Calculated properties

- MnVO2 in R-3m: DFT-r2SCAN mass density 5.58 g cm⁻³, energy above the convex hull of competing phases 107 meV per atom, E_coh 5.45 eV atom⁻¹
- EuSeO3 in Ama2: DFT-r2SCAN mass density 6.16 g cm⁻³, E_coh 4.63 eV atom⁻¹
- MnZnSb in P21/m: DFT-r2SCAN mass density 7.09 g cm⁻³, energy above the convex hull of competing phases 38 meV per atom, DOS at the Fermi level 0.40 per eV per atom [measured: MnZnSb (ZrSiSe type, P4/nmm): density = 7.11 g/cm³ (refined occupancies Mn 0.889, Zn 0.942, X-ray diffraction)]
- Gd2NiSi2 in Cmcm: DFT-r2SCAN mass density 7.05 g cm⁻³, energy above the convex hull of competing phases 20 meV per atom, E_coh 5.20 eV atom⁻¹, DOS at the Fermi level 0.65 per eV per atom
- CaPbCl6 in P312: r²SCAN+rVV10 mass density 3.24 g cm⁻³, energy above the convex hull of competing phases 67 meV per atom, E_coh 3.24 eV atom⁻¹
- PbUO4 (lead uranate) in R-3m: r²SCAN+rVV10 mass density 10.12 g cm⁻³, energy above the convex hull of competing phases -59 meV per atom, E_coh 6.11 eV atom⁻¹
- HgSbI in Imma: DFT-r2SCAN mass density 7.16 g cm⁻³, energy above the convex hull of competing phases 69 meV per atom, E_coh 1.58 eV atom⁻¹
- CaHg(CO3)2 in R-3: DFT-r2SCAN mass density 4.88 g cm⁻³, energy above the convex hull of competing phases -4 meV per atom, E_coh 5.21 eV atom⁻¹